DFT results

At the r2SCAN+rVV10 and r2SCAN level, BeCd3Te4 (space group I-42m, No. 121) shows an electron Fröhlich coupling constant of 0.340, a polaronic binding energy of a conduction electron of 7.5 meV, an electron polaron effective mass of 0.13 mₑ, a hole Fröhlich parameter αh of 0.632, a hole-polaron binding energy Eb of 14 meV and a hole polaron effective mass of 0.49 mₑ.
At the DFT-r2SCAN level, CuNa5O2S (space group P4/mmm, No. 123) shows an electron Fröhlich coupling constant of 3.05, a polaronic binding energy of a conduction electron of 106 meV, an electron polaron effective mass of 1.2 mₑ, a hole Fröhlich parameter αh of 7.79 and a mean longitudinal optical phonon energy of 33 meV.
At the DFT-r2SCAN level, In3PO4 (space group P63, No. 173) shows an electron Fröhlich coupling constant of 1.46, a polaronic binding energy of a conduction electron of 52 meV, an electron polaron effective mass of 0.61 mₑ and a mean longitudinal optical phonon energy of 35 meV.
At the r2SCAN+rVV10 and r2SCAN level, Ca2BaAs2 (space group P-3m1, No. 164) shows an electron Fröhlich coupling constant of 1.58, a polaronic binding energy of a conduction electron of 36 meV, an electron polaron effective mass of 0.79 mₑ, a hole Fröhlich parameter αh of 2.36 and a hole-polaron binding energy Eb of 54 meV.
According to DFT-r2SCAN, K2MgH4 (space group I4/mmm) has an electron Fröhlich coupling constant of 1.53, a polaronic binding energy of a conduction electron of 178 meV, an electron polaron effective mass of 0.64 mₑ and a mean longitudinal optical phonon energy of 114 meV.
At the DFT-r2SCAN level, stannite InZn2CuS4 shows an electron Fröhlich coupling constant of 0.367, a polaronic binding energy of a conduction electron of 14 meV, an electron polaron effective mass of 0.18 mₑ, a hole Fröhlich parameter αh of 0.857, a hole-polaron binding energy Eb of 33 meV and a hole polaron effective mass of 1.0 mₑ.
At the DFT-r2SCAN level, PrP3O9·3H2O (space group P-6, No. 174) shows an electron Fröhlich coupling constant of 2.77, a polaronic binding energy of a conduction electron of 173 meV, an electron polaron effective mass of 0.93 mₑ and a mean longitudinal optical phonon energy of 60 meV.
According to DFT-r2SCAN, Sr3LaC2N4F5 (space group Cm, No. 8) has an electron Fröhlich coupling constant of 8.05, a hole Fröhlich parameter αh of 7.50 and a mean longitudinal optical phonon energy of 45 meV.
At the DFT-r2SCAN level, Ba3WO6 (tribarium tungstate) (space group P21/c, No. 14) shows an electron Fröhlich coupling constant of 2.93, a polaronic binding energy of a conduction electron of 176 meV, an electron polaron effective mass of 1.5 mₑ and a mean longitudinal optical phonon energy of 58 meV.
According to DFT-r2SCAN, GaScO3 (space group C2/c, No. 15) has an electron Fröhlich coupling constant of 1.77, a polaronic binding energy of a conduction electron of 141 meV, an electron polaron effective mass of 0.75 mₑ, a hole Fröhlich parameter αh of 3.93, a hole-polaron binding energy Eb of 325 meV and a hole polaron effective mass of 7.5 mₑ.
At the DFT-r2SCAN level, TiZn2F8 (space group C2/m, No. 12) shows an electron Fröhlich coupling constant of 11.6, a hole Fröhlich parameter αh of 9.28 and a mean longitudinal optical phonon energy of 52 meV.
According to r2SCAN+rVV10 and r2SCAN, CuSm2RbSe4 (space group Cmcm, No. 63) has an electron Fröhlich coupling constant of 1.77, a polaronic binding energy of a conduction electron of 39 meV, an electron polaron effective mass of 0.90 mₑ, a hole Fröhlich parameter αh of 1.76, a hole-polaron binding energy Eb of 39 meV and a hole polaron effective mass of 0.90 mₑ.
According to r2SCAN+rVV10 and r2SCAN, Al4P6S18 (space group C2, No. 5) has an electron Fröhlich coupling constant of 0.969, a polaronic binding energy of a conduction electron of 43 meV, an electron polaron effective mass of 0.91 mₑ and a mean longitudinal optical phonon energy of 43 meV.
At the DFT-r2SCAN level, SrSiTeO6 (space group P312) shows an electron Fröhlich coupling constant of 2.36, a polaronic binding energy of a conduction electron of 155 meV, an electron polaron effective mass of 0.89 mₑ and a mean longitudinal optical phonon energy of 64 meV.
At the DFT-r2SCAN level, Zn2CaF6 (space group C2/m, No. 12) shows an electron Fröhlich coupling constant of 4.66, a polaronic binding energy of a conduction electron of 219 meV, an electron polaron effective mass of 1.8 mₑ, a hole Fröhlich parameter αh of 12.5 and a mean longitudinal optical phonon energy of 44 meV.
According to DFT-r2SCAN, Sc2SrF8 (space group C2/m, No. 12) has an electron Fröhlich coupling constant of 10.9, a hole Fröhlich parameter αh of 10.7 and a mean longitudinal optical phonon energy of 58 meV.
According to r2SCAN+rVV10 and r2SCAN, YLaBa3S6 (space group R-3c, No. 167) has an electron Fröhlich coupling constant of 3.19, a polaronic binding energy of a conduction electron of 109 meV and a mean longitudinal optical phonon energy of 33 meV.
According to DFT-r2SCAN, Ag2Sr2TeSF2 (space group P4mm, No. 99) has an electron Fröhlich coupling constant of 1.73, a polaronic binding energy of a conduction electron of 47 meV, an electron polaron effective mass of 0.46 mₑ and a mean longitudinal optical phonon energy of 27 meV.
At the DFT-r2SCAN level, AlZnON (space group Pmc21, No. 26) shows an electron Fröhlich coupling constant of 0.927, a polaronic binding energy of a conduction electron of 74 meV, an electron polaron effective mass of 0.35 mₑ, a hole Fröhlich parameter αh of 2.31, a hole-polaron binding energy Eb of 184 meV and a hole polaron effective mass of 2.4 mₑ.
According to DFT-r2SCAN, Sc2P3N7 (space group P-421m, No. 113) has an electron Fröhlich coupling constant of 1.69, a polaronic binding energy of a conduction electron of 141 meV, an electron polaron effective mass of 1.7 mₑ, a hole Fröhlich parameter αh of 2.17, a hole-polaron binding energy Eb of 181 meV and a hole polaron effective mass of 3.1 mₑ.
According to DFT-r2SCAN, Sn2IF3 (space group C2221, No. 20) has an electron Fröhlich coupling constant of 3.14, a polaronic binding energy of a conduction electron of 86 meV, an electron polaron effective mass of 0.97 mₑ, a hole Fröhlich parameter αh of 3.96, a hole-polaron binding energy Eb of 109 meV and a hole polaron effective mass of 2.1 mₑ.
According to DFT-r2SCAN, 27H-silicon carbide has an electron Fröhlich coupling constant of 0.471, a polaronic binding energy of a conduction electron of 57 meV, an electron polaron effective mass of 0.61 mₑ and a mean longitudinal optical phonon energy of 121 meV.
According to r2SCAN+rVV10 and r2SCAN, Ba2S3 (space group I41md) has an electron Fröhlich coupling constant of 3.07, a polaronic binding energy of a conduction electron of 80 meV, a hole Fröhlich parameter αh of 3.77, a hole-polaron binding energy Eb of 100 meV and a mean longitudinal optical phonon energy of 24 meV.
At the DFT-r2SCAN level, Mo4TbNa5O16 (space group I41/a, No. 88) shows an electron Fröhlich coupling constant of 6.28, a hole Fröhlich parameter αh of 8.86 and a mean longitudinal optical phonon energy of 52 meV.
According to DFT-r2SCAN, Sn3Ba2O8 (space group C2/m, No. 12) has an electron Fröhlich coupling constant of 1.82, a polaronic binding energy of a conduction electron of 104 meV, an electron polaron effective mass of 0.53 mₑ, a hole Fröhlich parameter αh of 5.04, a hole-polaron binding energy Eb of 298 meV and a mean longitudinal optical phonon energy of 56 meV.
At the DFT-r2SCAN level, Ca2ThSi8O20 (space group I422) shows an electron Fröhlich coupling constant of 2.58, a polaronic binding energy of a conduction electron of 185 meV, an electron polaron effective mass of 0.91 mₑ and a mean longitudinal optical phonon energy of 69 meV.
According to DFT-r2SCAN, WScN3 (space group R3c, No. 161) has an electron Fröhlich coupling constant of 0.809, a polaronic binding energy of a conduction electron of 64 meV, an electron polaron effective mass of 0.74 mₑ and a mean longitudinal optical phonon energy of 79 meV.
According to DFT-r2SCAN, cubic perovskite barium stannate has an electron Fröhlich coupling constant of 1.21, a polaronic binding energy of a conduction electron of 72 meV, an electron polaron effective mass of 0.24 mₑ, a hole Fröhlich parameter αh of 3.55, a hole-polaron binding energy Eb of 217 meV and a hole polaron effective mass of 4.2 mₑ.
At the DFT-r2SCAN level, SnNb2O6 (tin niobate) (space group C2/c, No. 15) shows an electron Fröhlich coupling constant of 3.26, a polaronic binding energy of a conduction electron of 221 meV, a hole Fröhlich parameter αh of 2.59, a hole-polaron binding energy Eb of 178 meV and a hole polaron effective mass of 2.4 mₑ.
At the r2SCAN+rVV10 and r2SCAN level, Sr3GeO (space group Imma) shows an electron Fröhlich coupling constant of 0.448, a polaronic binding energy of a conduction electron of 11 meV, an electron polaron effective mass of 0.16 mₑ, a hole Fröhlich parameter αh of 0.435, a hole-polaron binding energy Eb of 11 meV and a hole polaron effective mass of 0.14 mₑ.
At the DFT-r2SCAN level, LaInTeO6 (space group P312) shows an electron Fröhlich coupling constant of 2.31, a polaronic binding energy of a conduction electron of 134 meV, an electron polaron effective mass of 0.82 mₑ and a mean longitudinal optical phonon energy of 56 meV.
At the DFT-r2SCAN level, Bi4Pd4Zr3 (space group I-42m, No. 121) shows an electron Fröhlich coupling constant of 0.084, a polaronic binding energy of a conduction electron of 2.0 meV, an electron polaron effective mass of 0.28 mₑ, a hole Fröhlich parameter αh of 0.131, a hole-polaron binding energy Eb of 3.1 meV and a hole polaron effective mass of 0.61 mₑ.